According to DFT (r2SCAN), Pt2PbGe2 (P6_3/mmc) has a cell volume (Z = 2) of 198.1 Å³ and a volume per atom of 19.81 Å³. At the hybrid DFT (HSE06) level, In2Ga5N7 (R3m) shows a cell volume (hexagonal axes) of 525.2 Å³ and a number of atoms in the cell of 42. According to MACE-MPA-0 (machine-learned potential), LaYLu2O6 (R32) has a cell volume (hexagonal axes, 30 atoms) of 432.9 Å³. At the r2SCAN+rVV10 level, Cu11Mg2BeInSn5Te20 (I-4) shows a cell volume of 2288 Å³, a number of atoms in the cell of 80 and a volume per atom of 28.60 Å³. According to PET-OMAD-S (machine-learned potential), AlAg5Zn2 (I4/mmm) has a cell volume (16 atoms) of 251.8 Å³. At the DFT (r2SCAN) level, Sr5GeP2 (Pnma) shows a cell volume (Z = 4) of 1014 Å³ and a volume per atom of 31.70 Å³. At the r2SCAN+rVV10 level, CaSnTeO6 (P-31c) shows a cell volume of 238.5 Å³ and a number of atoms in the cell of 18. At the hybrid DFT (HSE06) level, SrRhH6 (R-3m) shows a cell volume (hexagonal axes, Z = 3) of 241.6 Å³ and a volume per atom of 10.07 Å³.